{"compound": "BaTeSe", "space_group": "Imm2", "system": "electrons as charge carriers", "method": "HSE06 + spin-orbit coupling", "Seebeck coefficient at 300 K (doping 1e+21 per cm³) [μV/K]": -2}
{"compound": "AgPSe3F6", "space_group": "C2/m", "system": "electrons", "method": "HSE06 + spin-orbit coupling", "Seebeck coefficient at 300 K (doping 1e+18 per cm³) [μV/K]": -601, "Seebeck coefficient at 300 K (doping 1e+19 per cm³) [μV/K]": -404, "Seebeck coefficient at 300 K (doping 1e+20 per cm³) [μV/K]": -211, "Seebeck coefficient at 300 K (doping 1e+21 per cm³) [μV/K]": -55}
{"compound": "RbPt2S3", "space_group": "R-3m", "system": "p-type transport", "method": "r2SCAN + spin-orbit coupling", "remark": "The undoped crystal's own electrons and holes change the coefficient by 10 μV/K or more up to 10¹⁸ per cm³ at 900 K, and the second set's often at heavier doping and lower temperature too. Those values hang on the gap, and on giving electrons and holes the same relaxation time. r2SCAN usually makes a gap too narrow. HSE06 gives these bands a gap of 2.07 eV", "Seebeck coefficient at 300 K (doping 1e+18 per cm³) [μV/K]": 699, "Seebeck coefficient at 300 K (doping 1e+19 per cm³) [μV/K]": 501, "Seebeck coefficient at 300 K (doping 1e+20 per cm³) [μV/K]": 303, "Seebeck coefficient at 300 K (doping 1e+21 per cm³) [μV/K]": 106}
{"compound": "TlH2PO3", "space_group": "Pna21", "system": "electrons", "method": "HSE06 + spin-orbit coupling", "Seebeck coefficient at 300 K (doping 1e+18 per cm³) [μV/K]": -471, "Seebeck coefficient at 300 K (doping 1e+19 per cm³) [μV/K]": -277, "Seebeck coefficient at 300 K (doping 1e+20 per cm³) [μV/K]": -109, "Seebeck coefficient at 300 K (doping 1e+21 per cm³) [μV/K]": -26}
{"compound": "BaGa2O4", "space_group": "Cmc21", "system": "electrons", "method": "r2SCAN + spin-orbit coupling", "Seebeck coefficient at 300 K (doping 1e+18 per cm³) [μV/K]": -368, "Seebeck coefficient at 300 K (doping 1e+19 per cm³) [μV/K]": -181, "Seebeck coefficient at 300 K (doping 1e+20 per cm³) [μV/K]": -53}
{"compound": "LiNbO2", "space_group": "R3m", "system": "p-type transport", "method": "r2SCAN + spin-orbit coupling", "Seebeck coefficient at 300 K (doping 1e+18 per cm³) [μV/K]": 457, "Seebeck coefficient at 300 K (doping 1e+19 per cm³) [μV/K]": 263, "Seebeck coefficient at 300 K (doping 1e+20 per cm³) [μV/K]": 99, "Seebeck coefficient at 300 K (doping 1e+21 per cm³) [μV/K]": 27}
{"compound": "KNbF6", "space_group": "P42/mcm", "system": "p-type transport", "method": "HSE06 + spin-orbit coupling", "remark": "The holes are so heavy that they may hop rather than move in bands, which the calculation assumes", "Seebeck coefficient at 300 K (doping 1e+18 per cm³) [μV/K]": 777, "Seebeck coefficient at 300 K (doping 1e+19 per cm³) [μV/K]": 579, "Seebeck coefficient at 300 K (doping 1e+20 per cm³) [μV/K]": 382, "Seebeck coefficient at 300 K (doping 1e+21 per cm³) [μV/K]": 197}
{"compound": "Ti9SnO20", "space_group": "C2/m", "system": "holes", "method": "HSE06 + spin-orbit coupling", "Seebeck coefficient at 300 K (doping 1e+18 per cm³) [μV/K]": 576, "Seebeck coefficient at 300 K (doping 1e+19 per cm³) [μV/K]": 378, "Seebeck coefficient at 300 K (doping 1e+20 per cm³) [μV/K]": 188, "Seebeck coefficient at 300 K (doping 1e+21 per cm³) [μV/K]": 52}